Simulation summary

Compound; Symmetry; System; Method; Remark; Result
Fe7C3; Pnma; dilute Cu solute; DFT-r2SCAN; it replaces Fe; "enthalpy of solution at saturation 0.79 eV; volume change 0.5 Å³ per solute atom"
ZrNiBi; F-43m; dilute Si solute; DFT-r2SCAN; it replaces Bi; "enthalpy of solution at saturation 0.01 eV; volume change -11.6 Å³ per solute atom"
hexagonal ZrP; P6₃/mmc, #194; zinc dissolved at low concentration; DFT-r2SCAN; it replaces Zr; "enthalpy of solution at saturation 0.94 eV; volume change -0.6 Å³ per solute atom"
B2 AlRu; Pm3̄m, #221; tantalum dissolved at low concentration; DFT-r2SCAN; it replaces Al; "enthalpy of solution at saturation 0.02 eV; volume change 5.3 Å³ per solute atom"
orthorhombic PdIrB; Fdd2, #43; niobium dissolved at low concentration; DFT-r2SCAN; it replaces Pd; "enthalpy of solution at saturation 0.35 eV; volume change 2.7 Å³ per solute atom"
C15 Ni₂La; -; aluminum dissolved at low concentration; DFT-r2SCAN; it replaces Ni; "enthalpy of solution at saturation 0.64 eV; volume change 8.2 Å³ per solute atom; strongest impurity–vacancy binding energy (vacancy on a neighbouring site) 0.29 eV"
HfTi7N8; Fm-3m; dilute O solute on N's site; DFT-r2SCAN; -; "enthalpy of solution at saturation 0.57 eV; volume change 1.2 Å³ per solute atom"
GaTi₂C MAX phase; -; dilute O_{C} defect; DFT-r2SCAN; -; "enthalpy of solution at saturation -0.25 eV; volume change -3.8 Å³ per solute atom"
cubic ordered W₀.₈₇₅Mo₀.₁₂₅; Im3̄m, #229; rhodium dissolved at low concentration; DFT-r2SCAN; it replaces Mo; "enthalpy of solution at saturation 1.32 eV; volume change -1.5 Å³ per solute atom; strongest impurity–vacancy binding energy (vacancy on a neighbouring site) 0.47 eV"
hexagonal PdScGe; P6̄2m, #189; phosphorus dissolved at low concentration; DFT-r2SCAN; it replaces Ge; "enthalpy of solution at saturation 0.01 eV; volume change -4.0 Å³ per solute atom"
orthorhombic LaAsS; Pnma, #62; niobium dissolved at low concentration; DFT-r2SCAN; it replaces La; "enthalpy of solution at saturation 2.04 eV; volume change -17.2 Å³ per solute atom"
tetragonal Co₄LaCaB₄; P4/mmm, #123; chromium dissolved at low concentration; DFT-r2SCAN; it replaces Co; "enthalpy of solution at saturation 1.46 eV; volume change 4.1 Å³ per solute atom; solute magnetic moment 1.8 Bohr magnetons"
1T-VSe2; P-3m1; dilute Sr solute; r2SCAN+rVV10; it replaces Se; "enthalpy of solution at saturation 1.66 eV; volume change 23.6 Å³ per solute atom"
hexagonal CrNbGe; P6̄2m, #189; phosphorus dissolved at low concentration; DFT-r2SCAN; it replaces Ge; "enthalpy of solution at saturation -0.03 eV; volume change -5.0 Å³ per solute atom"
orthorhombic IrV₂B₂; Pnnm, #58; aluminum dissolved at low concentration; DFT-r2SCAN; it replaces Ir; "enthalpy of solution at saturation 1.50 eV; volume change -0.9 Å³ per solute atom"
cubic ScB₁₂; Fm3̄m, #225; aluminum dissolved at low concentration; DFT-r2SCAN; it replaces Sc; "enthalpy of solution at saturation 2.81 eV; volume change -0.9 Å³ per solute atom"